DFT results

[r2SCAN meta-GGA] Mg2SeS [P-4m2], -3% uniaxial strain along [100] (remark: doubtful): hole mass (harmonic mean over directions) = 0.639 m_e
[r2SCAN meta-GGA] rhombohedral Zr3MoAl8 [R3m, rhombohedral]: permittivity at 633 nm (ε1) = 6.9, permittivity at 633 nm (ε2) = 25